r2SCAN predicts that orthorhombic LaNiAl4 (Cmcm, #63) has an unscreened plasma energy of the conduction electrons of 4.05 eV, a lowest of the three principal unscreened plasma energies of 3.11 eV, a lowest plasmon frequency of 14.56 eV, a plasmonic FOM (−Re ε/Im ε) at 633 nm of 0.07, a solar absorptance of an opaque sample of 39 % and a luminous transmittance T_lum for a 10 nm thin film of 19 %. r2SCAN gives trigonal BaSrCu2Ge2 (P-3m1, #164) an unscreened plasma energy of the conduction electrons of 4.48 eV, a lowest of the three principal unscreened plasma energies of 1.42 eV, a lowest plasmon frequency of 2.98 eV, a width of the transparent window on the high-energy side of the plasmon of 0.00 eV, a plasmonic FOM (−Re ε/Im ε) at 633 nm of 0.35 and a solar absorptance of an opaque sample of 44 %. r2SCAN predicts that rhombohedral NiTeSe2 (R-3m, #166) has an unscreened plasma energy of the conduction electrons of 4.01 eV, a lowest of the three principal unscreened plasma energies of 2.11 eV, a lowest plasmon frequency of 19.53 eV, a plasmonic FOM (−Re ε/Im ε) at 633 nm of 0.36, a solar absorptance of an opaque sample of 35 % and a luminous transmittance T_lum for a 10 nm thin film of 31 %. r2SCAN gives Sc2RuZn2 (I4/mmm) an unscreened plasma energy of the conduction electrons of 4.63 eV, a lowest of the three principal unscreened plasma energies of 3.96 eV, a lowest plasmon frequency of 12.88 eV, a solar absorptance of an opaque sample of 40 %, a luminous transmittance T_lum for a 10 nm thin film of 17 % and a width of the hyperbolic region of 0.00 eV. r2SCAN predicts that tetragonal Ca5CuIn4 (P4/mmm, #123) has an unscreened plasma energy of the conduction electrons of 5.72 eV, a lowest of the three principal unscreened plasma energies of 5.25 eV, a lowest plasmon frequency of 10.65 eV, a plasmonic FOM (−Re ε/Im ε) at 633 nm of 0.78, a solar absorptance of an opaque sample of 32 % and a luminous transmittance T_lum for a 10 nm thin film of 41 %. r2SCAN predicts that Zr3O (P6322) has an unscreened plasma energy of the conduction electrons of 2.44 eV, a lowest of the three principal unscreened plasma energies of 1.86 eV, a lowest plasmon frequency of 8.87 eV, a solar absorptance of an opaque sample of 45 %, a luminous transmittance T_lum for a 10 nm thin film of 20 % and a width of the hyperbolic region of 0.00 eV. r2SCAN predicts that EuCu4As2 (R-3m) has an unscreened plasma energy of the conduction electrons of 3.38 eV, a lowest plasmon frequency of 15.06 eV, a solar absorptance of an opaque sample of 55 %, a luminous transmittance T_lum for a 10 nm thin film of 27 %, a width of the hyperbolic region of 0.00 eV and an average interband ε₂ between 800 and 2500 nm of 14. r2SCAN predicts that Y2Mg2In (R-3m) has an unscreened plasma energy of the conduction electrons of 3.61 eV, a lowest of the three principal unscreened plasma energies of 3.47 eV, a lowest plasmon frequency of 11.94 eV, a plasmonic FOM (−Re ε/Im ε) at 633 nm of 0.31, a solar absorptance of an opaque sample of 42 % and a luminous transmittance T_lum for a 10 nm thin film of 36 %. r2SCAN gives orthorhombic RbPt3 (Pmmn, #59) an unscreened plasma energy of the conduction electrons of 4.44 eV, a lowest of the three principal unscreened plasma energies of 0.40 eV, a lowest plasmon frequency of 6.90 eV, a plasmonic FOM (−Re ε/Im ε) at 633 nm of 0.98, a solar absorptance of an opaque sample of 43 % and a luminous transmittance T_lum for a 10 nm thin film of 43 %. r2SCAN gives tetragonal Co2Al3 (I4/mmm, #139) an unscreened plasma energy of the conduction electrons of 3.74 eV, a lowest of the three principal unscreened plasma energies of 1.46 eV, a lowest plasmon frequency of 19.68 eV, a solar absorptance of an opaque sample of 51 %, a luminous transmittance T_lum for a 10 nm thin film of 25 % and a width of the hyperbolic region of 0.00 eV. r²SCAN+rVV10 gives monoclinic MgZnBi (C2/m, #12) an unscreened plasma energy of the conduction electrons of 3.31 eV, a lowest of the three principal unscreened plasma energies of 2.63 eV, a lowest plasmon frequency of 11.72 eV, a solar absorptance of an opaque sample of 43 %, a luminous transmittance T_lum for a 10 nm thin film of 15 % and a width of the hyperbolic region of 0.06 eV. r²SCAN+rVV10 predicts that monoclinic Ni3PtTe8 (C2/m, #12) has an unscreened plasma energy of the conduction electrons of 4.11 eV, a lowest of the three principal unscreened plasma energies of 3.87 eV, a lowest plasmon frequency of 18.54 eV, a plasmonic FOM (−Re ε/Im ε) at 633 nm of 0.49, a solar absorptance of an opaque sample of 34 % and a luminous transmittance T_lum for a 10 nm thin film of 23 %. r²SCAN+rVV10 predicts that tetragonal Sr4Pd (I4/mmm, #139) has an unscreened plasma energy of the conduction electrons of 2.45 eV, a lowest of the three principal unscreened plasma energies of 2.29 eV, a lowest plasmon frequency of 4.62 eV, a width of the transparent window on the high-energy side of the plasmon of 0.00 eV, a plasmonic FOM (−Re ε/Im ε) at 633 nm of 1.2 and a solar absorptance of an opaque sample of 35 %. r2SCAN gives orthorhombic Sr3Cu4Ge4 (Immm, #71) an unscreened plasma energy of the conduction electrons of 3.93 eV, a lowest of the three principal unscreened plasma energies of 3.29 eV, a lowest plasmon frequency of 13.24 eV, a plasmonic FOM (−Re ε/Im ε) at 633 nm of 0.18, a solar absorptance of an opaque sample of 47 % and a luminous transmittance T_lum for a 10 nm thin film of 45 %. r2SCAN gives hexagonal NdNiP (P6_3/mmc, #194) an unscreened plasma energy of the conduction electrons of 3.14 eV, a lowest of the three principal unscreened plasma energies of 2.06 eV, a lowest plasmon frequency of 16.08 eV, a solar absorptance of an opaque sample of 54 %, a luminous transmittance T_lum for a 10 nm thin film of 44 % and a width of the hyperbolic region of 0.00 eV. r2SCAN gives orthorhombic La2ScAg (Imm2, #44) an unscreened plasma energy of the conduction electrons of 2.95 eV, a lowest of the three principal unscreened plasma energies of 2.56 eV, a lowest plasmon frequency of 10.90 eV, a plasmonic FOM (−Re ε/Im ε) at 633 nm of 0.43, a solar absorptance of an opaque sample of 35 % and a luminous transmittance T_lum for a 10 nm thin film of 25 %. r2SCAN predicts that cubic CaAu7 (Fm-3m, #225) has an unscreened plasma energy of the conduction electrons of 6.65 eV, a plasmonic FOM (−Re ε/Im ε) at 633 nm of 1.3, a solar absorptance of an opaque sample of 26 %, a luminous transmittance T_lum for a 10 nm thin film of 39 % and an average interband ε₂ between 800 and 2500 nm of 36. r2SCAN predicts that hexagonal Zr3Rh2AuZn3 (P-62m, #189) has an unscreened plasma energy of the conduction electrons of 3.16 eV, a lowest of the three principal unscreened plasma energies of 2.72 eV, a lowest plasmon frequency of 13.26 eV, a solar absorptance of an opaque sample of 41 %, a luminous transmittance T_lum for a 10 nm thin film of 17 % and a width of the hyperbolic region of 0.00 eV. r2SCAN gives Sc2Pt3Cu4 (C2/m) an unscreened plasma energy of the conduction electrons of 4.01 eV, a lowest of the three principal unscreened plasma energies of 3.37 eV, a lowest plasmon frequency of 11.53 eV, a solar absorptance of an opaque sample of 44 %, a luminous transmittance T_lum for a 10 nm thin film of 25 % and a width of the hyperbolic region of 0.00 eV. r2SCAN gives YNi4P3 (P4/mmm) an unscreened plasma energy of the conduction electrons of 4.82 eV, a lowest of the three principal unscreened plasma energies of 4.53 eV, a lowest plasmon frequency of 19.82 eV, a solar absorptance of an opaque sample of 46 %, a luminous transmittance T_lum for a 10 nm thin film of 33 % and a width of the hyperbolic region of 0.00 eV. r2SCAN gives orthorhombic Y6Ru5Cu (Immm, #71) an unscreened plasma energy of the conduction electrons of 4.87 eV, a lowest plasmon frequency of 11.47 eV, a plasmonic FOM (−Re ε/Im ε) at 633 nm of 0.33, a solar absorptance of an opaque sample of 41 %, a luminous transmittance T_lum for a 10 nm thin film of 36 % and a width of the hyperbolic region of 0.00 eV. r2SCAN predicts that Nb5Ru6Au (Immm) has an unscreened plasma energy of the conduction electrons of 2.65 eV, a lowest of the three principal unscreened plasma energies of 2.45 eV, a lowest plasmon frequency of 13.46 eV, a solar absorptance of an opaque sample of 39 %, a luminous transmittance T_lum for a 10 nm thin film of 10 % and a width of the hyperbolic region of 0.00 eV. r2SCAN gives Y2Pd3Ga4 (Cmce) an unscreened plasma energy of the conduction electrons of 3.23 eV, a lowest of the three principal unscreened plasma energies of 2.82 eV, a lowest plasmon frequency of 13.71 eV, a plasmonic FOM (−Re ε/Im ε) at 633 nm of 0.69, a solar absorptance of an opaque sample of 35 % and a luminous transmittance T_lum for a 10 nm thin film of 35 %. r2SCAN gives CoNiAs4 (P2/m) an unscreened plasma energy of the conduction electrons of 3.57 eV, a lowest of the three principal unscreened plasma energies of 2.62 eV, a lowest plasmon frequency of 20.85 eV, a solar absorptance of an opaque sample of 47 %, a luminous transmittance T_lum for a 10 nm thin film of 15 % and a width of the hyperbolic region of 0.04 eV.